{"formula": "AuYTe₂", "sg": "R3m", "xc": "r2SCAN+D3(BJ)", "conventional cell volume (hexagonal axes, Z = 3) [Å³]": 405.9}